Calculated properties

We ran DFT-r2SCAN on cubic Mg6MnSe8 in Fm-3m and found that its vibrational free energy at 50 K is 31 meV per atom, its vibrational free energy at 100 K is 28 meV per atom, its vibrational free energy at 200 K is 9 meV per atom, its vibrational free energy at 298 K is -20 meV per atom, its vibrational free energy at 600 K is -151 meV per atom and its vibrational free energy at 1000 K is -386 meV per atom.
When orthorhombic Ba3GeS5 in Pnma is calculated with r²SCAN+rVV10, the vibrational free energy at 50 K is 30 meV per atom, the vibrational free energy at 100 K is 25 meV per atom, the vibrational free energy at 200 K is 3 meV per atom, the vibrational free energy at 298 K is -29 meV per atom, the vibrational free energy at 600 K is -172 meV per atom and the vibrational free energy at 1000 K is -420 meV per atom.